Within HSE06, Hf4CoPd (P4/mmm) is found to have a density of states within about 0.2 eV of the Fermi level of 0.521 states/eV per atom, a spin polarisation near the Fermi level of -4.85 % and a largest spin moment on one atom of 1.709 μB.
Within r2SCAN+rVV10, Cr₃Mn₃Te₈ (No. 166) is found to have a formation energy of -0.48 eV/atom.
O₅Sc₂Se (No. 2) (nonmagnetic calculation) was studied in r2SCAN+rVV10, where its bulk modulus equals 51 GPa.
Sn₃SrTe₄ (No. 123) was studied in r2SCAN+rVV10, where its field gradient Vzz (Sr) equals 2.99 ×10²¹ V/m², its field gradient's asymmetry (Sr) equals 0.00, its quadrupole coupling size (Sr) equals 22.0 MHz and its highest NQR line (Sr) equals 3.67 MHz.
Within r2SCAN + SOC, C₁₄H₁₇N₃O₄S (No. 2) is found to have a valence spin splitting of 0.00 meV, a valence spin splitting coefficient α of 0.00 eV Å, a conduction spin splitting of 0.00 meV and a conduction spin splitting coefficient α of 0.00 eV Å.
Au₁₃Pd₃ (No. 38) was studied in r2SCAN, where its states at the Fermi level per eV per atom of its element (Pd 4d) equals 0.32 and its states at the Fermi level per eV per atom of its element (Au 5d) equals 0.099.
S₃Sb₄ (No. 166) was studied in rev-vdW-DF2, where its density equals 5.27 g/cm³, its energy above competing phases equals 48 meV/atom and its states at Fermi level equals 0.05 per eV per atom.
FeP₃ (No. 2) was studied in r2SCAN, where its bulk over shear modulus equals 1.13, its longitudinal sound speed equals 8.60 km/s, its transverse sound speed equals 5.48 km/s, its mean sound speed equals 6.03 km/s, its Debye temperature equals 750 K and its minimum lattice thermal conductivity equals 1.9 W/(m K).
Within r2SCAN, C₃Nb₂P₃Ti₄ (No. 15) (remark: metallic, and in good metals electrons carry most of the heat) is found to have a bulk over shear modulus of 1.45, a longitudinal sound speed of 8.60 km/s, a transverse sound speed of 5.16 km/s, a mean sound speed of 5.71 km/s, a Debye temperature of 724 K and a minimum lattice thermal conductivity of 1.9 W/(m K).
Within r2SCAN, CaCu₂P₂ (No. 129) is found to have a field gradient Vzz (Ca) of 0.92 ×10²¹ V/m², a field gradient's asymmetry (Ca) of 0.00, a quadrupole coupling size (Ca) of 0.905 MHz and a highest NQR line (Ca) of 0.194 MHz.
Holes in LaPdScSe₃ (No. 11) was studied in HSE06 + SOC, where its Seebeck coefficient at 900 K (doping 1e+18 per cm³) equals -61 μV/K, its Seebeck coefficient at 900 K (doping 1e+19 per cm³) equals -2 μV/K, its Seebeck coefficient at 900 K (doping 1e+20 per cm³) equals 168 μV/K and its Seebeck coefficient at 900 K (doping 1e+21 per cm³) equals 44 μV/K.
Within r2SCAN+U, Fe₉O₃₂P₈Zn₃ (No. 2) is found to have a mean Bader basin volume (Zn) of 9.4 Å³, a mean Bader basin volume (Fe) of 10.3 Å³, a mean Bader basin volume (P) of 2.8 Å³ and a mean Bader basin volume (O) of 14.3 Å³.
Within r2SCAN, a chlorine–magnesium defect pair (Cl_O–Mg_Zr) in monoclinic O₂Zr (No. 14) (remark: the host may rearrange around Cl_O(+3)) is found to have a binding energy (positive if they attract) (Cl_O(+3) + Mg_Zr(0) → Cl_O–Mg_Zr(+3)) of 1.53 eV.
Within r2SCAN, In₄PdPt₂ (No. 166) is found to have a width of hyperbolic range of 0.00 eV and a mean interband ε2 from 800 to 2500 nm of 40.
Zn vacancy in Ag2ZnSiS4 (Pmn21) (in the growth that favours it most) was studied in r2SCAN with HSE06 band edges, where its formation energy with Fermi level at valence band top (charge +2) equals 2.07 eV and its formation energy with Fermi level at valence band top (charge -2) equals 2.75 eV.
Within r2SCAN+rVV10, Rb₂Se₂Te (No. 36) is found to have an elastic constant (C44) of 10.6 GPa, an elastic constant (C55) of 14.4 GPa and an elastic constant (C66) of 8.7 GPa.
Zn on Si's site in orthorhombic ZnSiN2 (Pna21) was studied in r2SCAN with HSE06 band edges (remark: further charges may be stable), where its emission width at 300 K (electron capture at charge -1) equals 0.42 eV.
Within r2SCAN+U and HSE06, ilmenite-type MgMnO₃ is found to have a static dielectric constant of 11.9.
Within r2SCAN, CoFe₂ (No. 164) is found to have a field gradient Vzz (Co) of 0.15 ×10²¹ V/m², a field gradient's asymmetry (Co) of 0.00, a quadrupole coupling size (Co) of 1.51 MHz and a highest NQR line (Co) of 0.325 MHz.
F₆InRu (No. 12) was studied in r2SCAN+rVV10, where its effective density of valence states at 300 K equals 3.7e+21 per cm³ and its distance to the next valence band of its spin equals 0.25 eV.
Br₆Cu₂Zr (No. 148) was studied in HSE06, where its theoretical layer band gap equals 2.57 eV.
Within r2SCAN+U, F₁₄K₅V₃ (No. 66) is found to have an energy above hull of 0.0 meV/atom and a density of 3.03 g/cm³.
Within HSE06 + SOC, PoYb (No. 225) is found to have a undoped conductivity over relaxation time (300 K) of 0.00038 ×10¹⁸ per Ω m s.
Within r2SCAN+rVV10 with HSE06 band edges, cubic SrF₂(110) on top of orthorhombic ScAlO₃(100) is found to have a valence offset (film less substrate) of -2.04 eV and a conduction offset (film less substrate) of 0.492 eV.
Within r2SCAN, Hf₅In₂Nb (No. 139) is found to have a states at the Fermi level per eV per atom of its element (Hf 5d) of 0.73, a states at the Fermi level per eV per atom of its element (Nb 4d) of 0.71, a states at the Fermi level per eV per atom of its element (In 5s) of 0.048 and a states at the Fermi level per eV per atom of its element (In 5p) of 0.31.
Within r2SCAN, RuSnY (No. 129) is found to have a states at the Fermi level of 0.65 per eV per atom.
a PdS₂/PtS₂ van der Waals heterostructure was studied in r2SCAN+rVV10, where its binding energy equals 15.77 meV/Å², its spacing equals 3.183 Å and its interface dipole equals -0.128 eV.
Within r2SCAN, Al₂S₆Zn₃ (No. 146) is found to have an electronic permittivity by r2SCAN of 4.88.
Within r2SCAN, Ca₃FP₂ (No. 15) is found to have an electrons per atom (filled shells, P 3p) of 4.7, a band centre from the valence band top (filled shells, P 3p) of -1.43 eV, an electrons per atom (filled shells, F 2p) of 5.8 and a band centre from the valence band top (filled shells, F 2p) of -6.46 eV.
Within r2SCAN+rVV10, a randomly mixed alloy of V₁.₂₅Mn₀.₇₅O₅ (No. 59) is found to have a mixing energy of 8.9 meV/atom, an interaction parameter of 0.133 eV per shared site and a density of 3.57 g/cm³.
NbSe₂ (No. 194) was studied in optB88-vdW (remark: doubtful: it includes the strain energy of another functional's geometry), where its formation energy equals -0.86 eV/atom.
A 2D sheet of HfS₄Sb was studied in HSEsol, where its work function equals 5.89 eV.